Calculated properties

Cu2CdSnTe4 in I-42m, neutral Te vacancy, Te-rich
functional: r²SCAN+rVV10
E_f: 1.86 eV

In2Ga5Sb7 in R3m, point defect V_Sb[0] (site 1 of 7), 42-atom cell, μi = μi(pure element)
functional: DFT (LDA)
remark: doubtful: it includes the strain energy of another functional's geometry
E_f: 3.24 eV